compound	theory	VBM of BaCu₂Se₂ relative to BaTiO₃ [eV]	CBM of BaCu₂Se₂ relative to BaTiO₃ [eV]
BaCu₂Se₂(100)/tetragonal BaTiO₃(110) interface	r²SCAN+rVV10 with HSE06 band edges	3.09	1.50